First-principles data

[MACE-MPA-0 (machine-learned potential)] hexagonal rubidium antimonide [No. 194]: unit-cell volume (8 atoms) = 401.8 Å³, volume per atom = 50.22 Å³
[r2SCAN meta-GGA] trigonal HgPd2Te3 [No. 164]: unit cell volume (Z = 2) = 302.0 Å³, volume per atom = 25.17 Å³